Calculated properties

| Formula | Symmetry | Theory | Remark | Result |
|---|---|---|---|---|
| Ba4As | Pm-3m | HISS+SOC | - | volume of the conventional unit cell 285.8 Å³; number of atoms in the cell 5; volume per atom 57.15 Å³ |
| Al3Zn2Y | P6/mmm | PET-OMAD-S (machine-learned potential) | - | cell volume V (Z = 1) 106.3 Å³ |
| Co2YCaSi | Imm2 | HSE | - | volume of the conventional unit cell 180.1 Å³; number of formula units Z 2; volume per atom 18.01 Å³ |
| PtCu3Ni4Co2 | C2 | PET-OMat-S (machine-learned potential) | - | cell volume (20 atoms) 232.4 Å³ |
| GaPd7 | P-6m2 | GGA-PBE | - | volume of the unit cell 121.8 Å³; number of formula units Z 1 |
| FeMgO2 | R-3m | MACE-MPA-0 (machine-learned potential) | - | conventional cell volume (hexagonal axes, Z = 3) 124.1 Å³; volume per atom 10.34 Å³ |
| TaNbPd12Zn2 | I4/mmm | GGA-PBEsol | - | volume of the unit cell (32 atoms) 467.2 Å³ |
| Ni3Fe3CoMn | P-4m2 | SevenNet-l3i5 (machine-learned potential) | not the ground state | volume of the conventional unit cell 87.96 Å³; number of atoms in the cell 8 |
| NiNb3 | Pm-3n | PET-OMat-S (machine-learned potential) | - | conventional cell volume 132.5 Å³; number of formula units Z 2 |
| Sn | Ia-3 | GGA-PBEsol | - | conventional cell volume (16 atoms) 501.9 Å³ |
| bromine (Br) | I4/mmm | r2SCAN+D3(BJ) | - | unit-cell volume 56.91 Å³; number of atoms in the cell 2 |
| MoTiLi2O6 | R3 | GGA-PBEsol | - | volume of the conventional unit cell (hexagonal axes) 310.9 Å³; number of atoms in the cell 30 |
| LaHfCoAu | Amm2 | GGA-PBEsol | - | volume of the conventional unit cell 162.2 Å³; number of atoms in the cell 8 |
| ZrTi3O | Pm-3m | HSE | - | unit-cell volume 75.61 Å³; number of atoms in the cell 5; volume per atom 15.12 Å³ |
| rutile VO2 | P42/mnm | r²SCAN | - | cell volume V 58.58 Å³; number of formula units Z 2 |
| BiSbSSeTe | Pm | HSE06+D3 | - | cell volume 294.9 Å³; number of atoms in the cell 10 |
| CdAgTaTi2 | Fmm2 | r²SCAN | - | unit-cell volume (Z = 4) 359.2 Å³ |
| Hf3SeS5 | P31m | PET-OMAD-S+D3(BJ) (machine-learned potential) | - | unit cell volume (9 atoms) 186.2 Å³; volume per atom 20.69 Å³ |
| FeMnNaF6 | P321 | r2SCAN+U | - | conventional cell volume 352.1 Å³; number of formula units Z 3 |
| CuHfSnO5 | P21 | r2SCAN+rVV10 | - | cell volume (32 atoms) 375.4 Å³ |
| In4Te2SeS | Pm | LDA | - | cell volume V (8 atoms) 245.7 Å³ |
| Cr2MgSrO8 | I-4m2 | r²SCAN | - | volume of the conventional unit cell 323.7 Å³; number of atoms in the cell 24; volume per atom 13.49 Å³ |
| cubic Laves phase Ni2Pu | - | GGA-PBEsol | doubtful | unit-cell volume 341.0 Å³; number of formula units Z 8 |
| Be3GaAsTe3 | R3m | r²SCAN | - | volume of the unit cell (hexagonal axes, Z = 3) 544.8 Å³ |